First-principles data

We ran DFT-r2SCAN on tetragonal CoGa₅Nb (space group P4/mmm) and found that its imaginary part of the interband dielectric function at 0.5 eV is 47, its imaginary part of the interband dielectric function at 0.75 eV is 27, its imaginary part of the interband dielectric function at 1 eV is 17, its imaginary part of the interband dielectric function at 1.25 eV is 19, its imaginary part of the interband dielectric function at 1.5 eV is 18 and its imaginary part of the interband dielectric function at 2 eV is 18.

When orthorhombic As₃In₅O₂S (space group Pmm2) is calculated with DFT-PBEsol (remark: without LO-TO splitting), the top zone-centre optical mode is 498 cm-1.